Pb2BiInS5 (space group Cmc21) / r2SCAN+rVV10 / average Bader volume of Pb 24.3 Å³ / average Bader volume of Bi 21.5 Å³ / average Bader volume of In 17.4 Å³ / average Bader volume of S 27.0 Å³
PrMn2Ge2 (space group I4/mmm) / r2SCAN / average Bader volume of Pr 21.1 Å³ / average Bader volume of Mn 14.5 Å³ / average Bader volume of Ge 23.1 Å³
Ta7Fe6B8 (space group P6/m) / r2SCAN / average Bader volume of Ta 12.1 Å³ / average Bader volume of Fe 11.4 Å³ / average Bader volume of B 9.0 Å³
ScHf5 (space group P-62m) / r2SCAN / average Bader volume of Sc 12.8 Å³ / average Bader volume of Hf 24.4 Å³
Cd2I3Br (space group Pmm2) / r2SCAN+rVV10 / average Bader volume of Cd 22.5 Å³ / average Bader volume of I 48.8 Å³ / average Bader volume of Br 39.5 Å³
PdCu2Au9 (space group P4/mmm) / r2SCAN / average Bader volume of Pd 15.3 Å³ / average Bader volume of Cu 11.5 Å³ / average Bader volume of Au 17.6 Å³
Ba6PdPt2Au (space group R3) / r2SCAN / average Bader volume of Ba 36.7 Å³ / average Bader volume of Pd 44.8 Å³ / average Bader volume of Pt 45.7 Å³ / average Bader volume of Au 48.2 Å³
LiV3O(PO4)3 (space group P21/m) / r2SCAN+U / average Bader volume of Li 3.9 Å³ / average Bader volume of V 8.0 Å³ / average Bader volume of P 2.8 Å³ / average Bader volume of O 15.3 Å³
TiMoGaC (space group P-6m2) / r2SCAN / average Bader volume of Ti 9.5 Å³ / average Bader volume of Mo 13.9 Å³ / average Bader volume of Ga 18.9 Å³ / average Bader volume of C 10.8 Å³
Cu6Ag (space group Immm) / r2SCAN / average Bader volume of Cu 11.7 Å³ / average Bader volume of Ag 15.9 Å³
Hf4ZnAl (space group C2/m) / r2SCAN / average Bader volume of Hf 18.7 Å³ / average Bader volume of Zn 20.0 Å³ / average Bader volume of Al 21.9 Å³
CsRb2TeF (space group P4/mmm) / r2SCAN+rVV10 / average Bader volume of Cs 36.3 Å³ / average Bader volume of Rb 28.8 Å³ / average Bader volume of Te 64.2 Å³ / average Bader volume of F 16.2 Å³
Y2GeAt2 (space group R-3m) / r2SCAN+rVV10 / average Bader volume of Y 16.8 Å³ / average Bader volume of Ge 36.7 Å³ / average Bader volume of At 49.5 Å³
Fr2TiS3 (space group Cmcm) / r2SCAN+rVV10 / average Bader volume of Fr 41.4 Å³ / average Bader volume of Ti 9.6 Å³ / average Bader volume of S 33.0 Å³
NiAs-type BaO (space group P63/mmc) / r2SCAN / average Bader volume of Ba 24.6 Å³ / average Bader volume of O 16.5 Å³
Zr2CuAuGa2 (space group P3m1) / r2SCAN / average Bader volume of Zr 14.8 Å³ / average Bader volume of Cu 16.3 Å³ / average Bader volume of Au 24.4 Å³ / average Bader volume of Ga 17.6 Å³
Mg4Pd5Bi (space group P4/mmm) / r2SCAN / average Bader volume of Mg 5.6 Å³ / average Bader volume of Pd 24.6 Å³ / average Bader volume of Bi 22.7 Å³
Nb2CoB2 (space group Immm) / r2SCAN / average Bader volume of Nb 12.4 Å³ / average Bader volume of Co 11.5 Å³ / average Bader volume of B 9.6 Å³
YMg2Zn (space group Cmcm) / r2SCAN / average Bader volume of Y 20.5 Å³ / average Bader volume of Mg 13.4 Å³ / average Bader volume of Zn 42.8 Å³
C13H16N6O (space group P-1) / r2SCAN+rVV10 / average Bader volume of C 8.5 Å³ / average Bader volume of H 5.4 Å³ / average Bader volume of O 15.2 Å³ / average Bader volume of N 15.0 Å³
GeSe2F5 (space group C2/m) / r2SCAN+rVV10 / average Bader volume of Ge 5.3 Å³ / average Bader volume of Se 25.0 Å³ / average Bader volume of F 14.3 Å³
Si2O3(OH)2 (space group C2) / r2SCAN+rVV10 / average Bader volume of H 1.4 Å³ / average Bader volume of Si 2.7 Å³ / average Bader volume of O 19.1 Å³
SrFeC (space group P4/nmm) / r2SCAN+rVV10 / average Bader volume of Sr 25.8 Å³ / average Bader volume of Fe 9.9 Å³ / average Bader volume of C 14.8 Å³
Sr2Ir4ZnGe3 (space group P-4m2) / r2SCAN / average Bader volume of Sr 16.8 Å³ / average Bader volume of Ir 23.3 Å³ / average Bader volume of Zn 13.0 Å³ / average Bader volume of Ge 15.5 Å³